- Ni4AuGa (space group C2/m): DFT-r2SCAN closest Ni–Ni contact distance 2.48 Å, dNN(Ni–Ga) 2.51 Å, dNN(Ni–Au) 2.58 Å
- La2FeSn2 (space group C2/m): DFT-r2SCAN dNN(Fe–Sn) 2.67 Å, dNN(La–Sn) 3.27 Å
- Y4Ni4In (space group C2/m): DFT-r2SCAN closest Ni–Ni contact distance 2.37 Å, dNN(Ni–In) 2.68 Å, dNN(Y–Ni) 2.88 Å
- TlCaCuCl4 (space group P2_1/m): r²SCAN+rVV10 dNN(Cu–Cl) 2.23 Å, dNN(Ca–Cl) 2.70 Å, dNN(Tl–Cl) 3.02 Å
- Zr3Ni2PdAl3 (space group P-62m): DFT-r2SCAN dNN(Pd–Al) 2.53 Å, dNN(Ni–Al) 2.61 Å, dNN(Zr–Ni) 2.74 Å
- SbCl3F6 (space group Cmce): r²SCAN+rVV10 dNN(Sb–F) 1.88 Å, closest Cl–Cl contact distance 1.99 Å
- HfPdAuGa (space group F-43m): DFT-r2SCAN dNN(Hf–Au) 2.80 Å, dNN(Hf–Pd) 2.80 Å, dNN(Pd–Ga) 2.80 Å
- Ba4NpTa3O12 (space group Im-3m): r²SCAN+U dNN(Ta–O) 1.98 Å, dNN(Np–O) 2.21 Å, dNN(Ba–O) 2.96 Å
- CdAlRhO4 (space group P4_122): DFT-r2SCAN dNN(Al–O) 1.91 Å, dNN(Rh–O) 2.06 Å, dNN(Cd–O) 2.15 Å
- Zr2Ga2Al (space group P4/mbm): DFT-r2SCAN closest Ga–Ga contact distance 2.43 Å, dNN(Ga–Al) 2.64 Å, dNN(Zr–Ga) 2.75 Å
- Ni4Cu5 (space group I4/mmm): DFT-r2SCAN closest Cu–Cu contact distance 2.48 Å, closest Ni–Ni contact distance 2.49 Å
- K2Cu(SeO4)2 (space group P-1): r²SCAN+U dNN(Se–O) 1.63 Å, dNN(Cu–O) 1.94 Å, dNN(K–O) 2.69 Å
- TiV8 (space group C2/m): DFT-r2SCAN closest V–V contact distance 2.55 Å, dNN(Ti–V) 2.64 Å
- Sc8C3O3N (space group R-3m): DFT-r2SCAN dNN(Sc–N) 2.23 Å, dNN(Sc–C) 2.25 Å, dNN(Sc–O) 2.31 Å
- Ni2TiGa (space group P63/mmc): DFT-r2SCAN closest Ni–Ni contact distance 2.34 Å, dNN(Ni–Ga) 2.42 Å, dNN(Ni–Ti) 2.44 Å
- SrRhGa (space group P4/nmm): DFT-r2SCAN dNN(Rh–Ga) 2.51 Å, dNN(Sr–Rh) 3.16 Å
- CaAgInF6 (space group P4_2nm): DFT-r2SCAN dNN(In–F) 2.08 Å, dNN(Ca–F) 2.24 Å, dNN(Ag–F) 2.37 Å
- CaMg5Ag2 (space group Immm): DFT-r2SCAN dNN(Mg–Ag) 2.75 Å, dNN(Ca–Ag) 3.23 Å
- Ag4GaAl8 (space group Pm): DFT-r2SCAN dNN(Ga–Al) 2.64 Å, dNN(Ag–Al) 2.70 Å, closest Al–Al contact distance 2.73 Å
- Ba6BiS2I3 (space group C2/m): r²SCAN+rVV10 dNN(Ba–S) 3.18 Å, dNN(Ba–Bi) 3.37 Å, dNN(Ba–I) 3.48 Å
- RaCaSn (space group Pnma): DFT-r2SCAN dNN(Ca–Sn) 3.29 Å, dNN(Ra–Sn) 3.68 Å
- C16H14Cl3N3O (space group P-1): r²SCAN+rVV10 dNN(H–Cl) 2.14 Å
- CrCuAl (space group P4/nmm): DFT-r2SCAN closest Cr–Cr contact distance 2.47 Å, dNN(Cu–Al) 2.52 Å
- MgPd4Au (space group Cmmm): DFT-r2SCAN closest Pd–Pd contact distance 2.77 Å, dNN(Mg–Pd) 2.79 Å, dNN(Pd–Au) 2.79 Å